Calculated properties

Crystal	Space group	Method	Remark	Result
nickel tungsten oxide	P2/c	HSEsol	not the ground state	volume of the conventional unit cell (12 atoms) 124.6 Å³; volume per atom 10.38 Å³
K₂HgSn	Cmcm	r²SCAN+rVV10	-	cell volume (16 atoms) 583.2 Å³
dimagnesium germanide	P4/nmm	LDA	-	volume of the conventional unit cell 118.7 Å³; number of formula units Z 2
ScMnNi4	F-43m	HSE03	-	cell volume V 312.5 Å³; number of atoms in the cell 24; volume per atom 13.02 Å³
Ti₃Cu₂Al	Pmmn	MACE-MPA-0 (machine-learned potential)	-	unit cell volume (Z = 2) 180.8 Å³
BaSr₂Sn₃O₉	P4/mmm	r2SCAN	-	unit cell volume 205.2 Å³; number of formula units Z 1; volume per atom 13.68 Å³
niobium monotelluride	P-6m2	r2SCAN	-	conventional cell volume 43.35 Å³; number of formula units Z 1; volume per atom 21.68 Å³
TaPt₃	Pmmn	r2SCAN	-	cell volume V 124.7 Å³; number of atoms in the cell 8
Cu₅Rh₃O₈	R-3m	r2SCAN	-	unit cell volume (hexagonal axes, 48 atoms) 550.6 Å³; volume per atom 11.47 Å³
Y₂CoPdAl₄	Amm2	r2SCAN	-	cell volume (16 atoms) 295.7 Å³
PbVO(P₂O₇)	P2₁2₁2₁	r²SCAN+U	-	conventional cell volume (48 atoms) 612.5 Å³
VZrCN	P4mm	PBEsol	-	conventional cell volume 85.02 Å³; number of atoms in the cell 8